Computed values

1. Hf$_2$RuAl$_3$ (R-3m, rhombohedral): PET-OMAD-S (machine-learned potential) lowest zone-center optical phonon frequency (negative if imaginary) 57.70 cm-1
2. Pd$_3$NiCu$_2$ (P4/mmm, tetragonal): PET-OMat-S (machine-learned potential) lowest zone-center optical phonon frequency (negative if imaginary) 103.4 cm-1
3. Sb$_2$Al$_3$P$_5$ (I-4m2, tetragonal), at 3 GPa: DFT-PBEsol lowest zone-center optical phonon frequency (negative if imaginary) -46.16 cm-1
4. La$_3$CoSn (Pm-3m, cubic): hybrid DFT (HSE06) lowest zone-center optical phonon frequency (negative if imaginary) 68.20 cm-1
5. stannite-type Cu$_2$HgSnS$_4$, -1.6% uniaxial strain along [100]: DFT (r2SCAN) lowest zone-center optical phonon frequency (negative if imaginary) 43.51 cm-1
6. CsPN$_2$ (Fd-3m, cubic): hybrid DFT (HSE06) lowest zone-center optical phonon frequency (negative if imaginary) 148.0 cm-1
7. Mg$_2$Cu$_3$P (R-3m, rhombohedral), on the lattice of Mg2Cu3As: MACE-MPA-0 (machine-learned potential) lowest zone-center optical phonon frequency (negative if imaginary) 77.71 cm-1
8. HP3-SiS$_2$, -1.6% biaxial strain in the (110) plane: DFT (r2SCAN) lowest zone-center optical phonon frequency (negative if imaginary) 124.9 cm-1, mean κ$_{lat}$ (T = 300 K) 14.75 W/(m·K), phonon thermal conductivity κ$_{ph}$ in the plane normal to c at 300 K 13.42 W/(m·K), lattice contribution to the c-axis thermal conductivity at 300 K 17.42 W/(m·K), average κ$_L$ at 300 K (isotopically pure) 15.04 W/(m·K)
9. SrBi2HfO6 (R3): HISS lowest zone-center optical phonon frequency (negative if imaginary) 75.44 cm-1
10. In4AlAs3Sb2 (R3m), +0.75% biaxial strain in the (0001) plane: MACE-MPA-0 (machine-learned potential) lowest zone-center optical phonon frequency (negative if imaginary) 26.97 cm-1
11. Cs$_2$YLuS$_4$ (P-3m1, trigonal): r²SCAN+D3(BJ)-ATM lowest zone-center optical phonon frequency (negative if imaginary) 40.42 cm-1, average high-frequency dielectric constant 4.686, direction-averaged n(0) 2.165, birefringence Δn (n$_e$ − n$_o$) -0.117
12. L21 HfCu$_2$Al: DFT-PBEsol lowest zone-center optical phonon frequency (negative if imaginary) 141.5 cm-1, EPC constant λ 0.329, electron MFP at 300 K 8.812 nm
13. FePd$_3$ (I4/mmm, tetragonal): hybrid DFT (HSE06) lowest zone-center optical phonon frequency (negative if imaginary) 131.4 cm-1
14. MgCuAl (Cmcm, orthorhombic): DFT-PBEsol lowest zone-center optical phonon frequency (negative if imaginary) 99.86 cm-1, EPC constant λ 0.294, electron MFP at 300 K 16.63 nm
15. ordered HgS$_{0.4}$Se$_{0.2}$Te$_{0.4}$ (R3m, rhombohedral): DFT-PBEsol lowest zone-center optical phonon frequency (negative if imaginary) 16.02 cm-1
16. Cd4Hg2S4TeSe (P1), +1.5% biaxial strain in the (001) plane: MACE-MPA-0 (machine-learned potential) lowest zone-center optical phonon frequency (negative if imaginary) 25.57 cm-1
17. Ti$_2$ZnN (P6$_3$/mmc, hexagonal), -1.2% uniaxial strain along [1-100]: MACE-MPA-0 (machine-learned potential) lowest zone-center optical phonon frequency (negative if imaginary) 68.68 cm-1
18. W2GaP (P4mm): DFT (LDA) lowest zone-center optical phonon frequency (negative if imaginary) 134.4 cm-1
19. MoPt$_2$Ni (P4/mmm, tetragonal): SevenNet-l3i5 (machine-learned potential) lowest zone-center optical phonon frequency (negative if imaginary) 85.67 cm-1
20. C8H6I4 (P-1), at 1.5 GPa: rVV10 lowest zone-center optical phonon frequency (negative if imaginary) 31.30 cm-1
21. LiSc$_2$NbO$_6$ (R3, rhombohedral): DFT (r2SCAN) lowest zone-center optical phonon frequency (negative if imaginary) 167.2 cm-1, average high-frequency dielectric constant 4.292, direction-averaged n(0) 2.072, birefringence Δn (n$_e$ − n$_o$) -0.070
22. CsRbAuCl (F-43m, cubic): DFT (r2SCAN) lowest zone-center optical phonon frequency (negative if imaginary) 58.98 cm-1
23. Ti$_3$Si (I4/mmm, tetragonal), on the lattice of Ti3Ge: hybrid DFT (HSE06) lowest zone-center optical phonon frequency (negative if imaginary) 189.4 cm-1
24. YScZn$_4$ (C2/m, monoclinic), on the lattice of YScAg4: PET-OMat-S (machine-learned potential) lowest zone-center optical phonon frequency (negative if imaginary) -44.43 cm-1